AlCuMo$_3$Nb$_3$ (space group No. 146); BEEF-vdW; density of states within about 0.2 eV of the Fermi level 1.139 states/eV per atom
As$_6$Ga$_5$In (space group No. 157), uniaxial [11-20] strain of +1.5%; PBEsol (remark: without LO-TO splitting); top optical phonon 264 cm-1
FeMnSbTi (space group No. 216); r2SCAN; colour CIELAB (L*) 80; colour CIELAB (a*) 2; colour CIELAB (b*) 5; colour CIELAB (C*) 5
LiMo2SbO8 (space group C2/c); r2SCAN; energy of formation -2.02 eV/atom
Be$_3$Te$_4$Zn (space group No. 215); r²SCAN+rVV10; density 5.26 g/cm³; energy above competing phases 17 meV/atom; cohesive energy 3.38 eV/atom
SSeW (space group No. 164), Nb-for-W substitution (Nb$_{\mathrm{W}}$), under the most favorable growth conditions for the defect; r²SCAN+rVV10 with HSE06 band edges; formation energy with Fermi level at valence band top (charge 0) 0.34 eV; formation energy with Fermi level at valence band top (charge -1) 0.43 eV
Al$_5$S$_8$Zn (space group No. 216), Cl-for-S substitution (Cl$_{\mathrm{S}}$) (next to 3 Al and 1 Zn), substituted fraction x = 1/32; PBEsol (remark: doubtful); density of states within about 0.4 eV of the Fermi level 0.157 states/eV per atom
CaNi4O8 (space group R-3m), O 1s core level, reference: IrO2, in space group 136; r2SCAN; initial state part of the shift -1.17 eV